Computed values

Y3RhGa3Si2 (P-62m) | DFT-r2SCAN | conventional cell volume (9 atoms): 171.6 Å³
chalcopyrite CuGaSe2 (I-42d) | RPBE | cell volume V: 393.1 Å³ | number of atoms in the cell: 16 | volume per atom: 24.57 Å³